DFT-r2SCAN predicts that C15 TaCo2 (space group Fd-3m) has a largest local moment of 1.52 μ_B, a volume magnetization μ0M of 0.95 T, an absolute DOS spin polarization at EF of 28 % and an energy of the lowest non-ferromagnetic order relative to the ferromagnetic state of 35 meV per magnetic atom.
r²SCAN+rVV10 with HSE06 band edges predicts that ML phosphorene contacted by Pt(111) (remark: the sheet didn't stay whole; this method failed a lab check: a barrier's change between two contacts, against spectra) has an n-type Schottky barrier of 0.388 eV and a p-type Schottky barrier of 1.13 eV.